Computed values

ScLiS2 (R-3m) was studied in GGA-PBEsol, where its cell volume (hexagonal axes) equals 264.7 Å³ and its number of atoms in the cell equals 12.
Within r²SCAN, CrNiO₆Y₂ (P2₁/c, #14) is found to have a cell volume (20 atoms) of 216.6 Å³.